According to r2SCAN, PdSe2 [C2/c, No. 15] has a mean Bader charge (Pd) of 0.21 e and a mean Bader charge (Se) of -0.10 e.